| Crystal | Space group | Theory | Formation energy from the elements [eV/atom] | measured |
|---|---|---|---|---|
| Pt2AgIn4 | R-3m | HSE | -0.45 | - |
| tetragonal Mn2B | I4/mcm | PET-OMATPES (a learned potential that was trained on r2SCAN), at its own relaxed structure and not DFT's | -0.31 | formation enthalpy -91.6 kJ/mol (tetragonal, 298 K) |
| gadolinium pyrogermanate | P1 | r²SCAN | -2.77 | - |
| TiSnS4 | I-4 | GGA-PBEsol | -0.68 | - |
| Sc4FeIr | P4/mmm | PET-OMat-S (machine-learned potential) | -0.40 | - |
| bismuth oxyfluoride | Pnma | r²SCAN | -1.91 | - |
| theta-Fe4Al13 | C2/m | LAK | -0.10 | - |
| BaLa2Ag2Sn2 | R-3m | r²SCAN | -0.58 | - |
| MoPd12In3 | P4/mmm | r²SCAN | -0.38 | - |
| CaCu3Sn4O12 | Im-3 | r2SCAN+U+rVV10 | -1.78 | - |
| VPt4 | I4/m | r²SCAN | -0.39 | - |
| NbFeAs | F-43m | r²SCAN | -0.45 | - |
| HfTiMn2Cu8Ga4 | I4/mmm | r²SCAN | -0.20 | - |
| AuAlSe2 | I-42m | r2SCAN+rVV10 | -0.55 | - |
| CoIrTe4 | P2/m | r2SCAN+rVV10 | -0.23 | - |
| Mg2Sc2Te5 | P4/mmm | r2SCAN+rVV10 | -1.05 | - |
| Ca8Fe5Al3O20 | Pm | r2SCAN+U | -2.80 | - |
| Tl8NpS6 | R-3 | r2SCAN+rVV10 | -0.71 | - |
| CaPdH6 | R-3m | GGA-PBEsol | -0.29 | - |
| TlHgCl3 | Pnma | LAK | -1.06 | - |
| RbLiPu2Se4 | Cmcm | r2SCAN+rVV10 | -1.78 | - |
| SnGe3S4 | R3 | HSEsol | -0.26 | - |
| Na6CuIn7Se14 | R3 | r²SCAN | -0.91 | - |
| NiGeTaO6 | P42nm | r2SCAN+U | -2.09 | - |
| CsRbNpF6 | P-31c | r2SCAN+U | -3.56 | - |
| VMoFe2 | P4/mmm | r²SCAN | 0.07 | - |
| Sr2Ca3V3O13 | P-3 | r2SCAN+U | -2.98 | - |
| LiSrSb | P63/mmc | SevenNet-l3i5+D3(BJ) (machine-learned potential) | -0.97 | - |
| K2OsF6 | P-3m1 | r²SCAN | -2.52 | - |
| BaYCuSe3 | P21/m | r²SCAN | -1.83 | - |
| TiGeMoS4 | P3m1 | r2SCAN+rVV10 | -0.93 | - |
| Ra2CaCu2HgO6 | P4/mmm | r²SCAN | -1.82 | - |